At the DFT (PBEsol) level, Cr₄Mo₂NbZrC₄ (I4mm) (at 5 GPa) shows a density of states within about 0.4 eV of the Fermi energy of 0.609 states/eV per atom.
At the MS2 level, NiPtFeMn (Pmmm) shows a density of states within about 0.4 eV of the Fermi energy of 0.648 states/eV per atom and a largest atomic spin magnetic moment of 3.497 μ_B.
At the DFT-LDA level, a Cl-for-Se substitution (Cl_Se) in Sc₂Se (P6₃/mmc) (1 in 8) shows a density of states within about 0.4 eV of the Fermi energy of 1.250 states/eV per atom.
At the OFR2 level, a neutral Co-on-Au antisite (Co_Au) (next to 7 Al) in Al₆Au₃Co (P3m1) (40-atom cell) shows a density of states within about 0.4 eV of the Fermi energy of 0.233 states/eV per atom.
At the DFT (PBEsol) level, Ni₃Co₈Rh₅ (P3m1) shows a density of states within about 0.4 eV of the Fermi energy of 1.177 states/eV per atom, a spin polarization around the Fermi energy of -28.21 %, a G_VRH of 117.6 GPa, a VRH Young's modulus of 304.8 GPa, a c11 of 434.6 GPa and a c12 of 177.9 GPa.
At the r2SCAN+D3(BJ) level, SnPt4S7Se3 (P3m1) (at 3 GPa) shows a density of states within about 0.4 eV of the Fermi energy of 0.111 states/eV per atom.
At the DFT (PBEsol) level, a Mo-for-vanadium substitution (Mo_V) in A15 SnV₃ (8.33% Mo) shows a density of states within about 0.4 eV of the Fermi energy of 1.263 states/eV per atom.
At the hybrid DFT (HSE06) level, a neutral missing W atom (V_W) in Ni₂W (Immm) (27-atom cell) shows a density of states within about 0.4 eV of the Fermi energy of 0.429 states/eV per atom.
At the DFT (PBEsol) level, an O-for-C substitution (O_C) (site 1 of 2) in WNb₄C₂N₃ (P3m1) (1 in 8) shows a density of states within about 0.4 eV of the Fermi energy of 0.275 states/eV per atom.
At the r2SCAN+SOC level, TiRuSi (Pnma) (-4.5% biaxial strain in the (001) plane) shows a density of states within about 0.4 eV of the Fermi energy of 0.438 states/eV per atom.
At the hybrid DFT (HSE06) level, TaTi (P-3m1) (4 + 4 superlattice) shows a density of states within about 0.4 eV of the Fermi energy of 0.933 states/eV per atom.
According to PBEsol+SOC, Sn₆Ru₅Co (C2/m) has a density of states within about 0.4 eV of the Fermi energy of 1.082 states/eV per atom, a largest atomic spin magnetic moment of 1.090 μ_B and a magnitude of the largest atomic orbital magnetic moment of 0.115 μ_B.
At the hybrid DFT (HSE06) level, a neutral Te-on-Ca antisite (Te_Ca) (site 1 of 2) in AgCa₂TeO₆ (P1) (30-atom cell) shows a density of states within about 0.4 eV of the Fermi energy of 0.184 states/eV per atom.
At the DFT (PBEsol) level, CuAgZr (P6̄m2) shows a density of states within about 0.4 eV of the Fermi energy of 0.642 states/eV per atom.
At the AM05+U level, LaGdN₂ (R3̄m) shows a density of states within about 0.4 eV of the Fermi energy of 0.210 states/eV per atom, a spin polarization around the Fermi energy of 9.09 % and a largest atomic spin magnetic moment of 6.891 μ_B.
According to DFT (PBEsol), a neutral Au-on-In antisite (Au_In) (4-fold site) in Sn₃Au₃CuIn₂ (P3m1) (36-atom cell) has a density of states within about 0.4 eV of the Fermi energy of 0.356 states/eV per atom.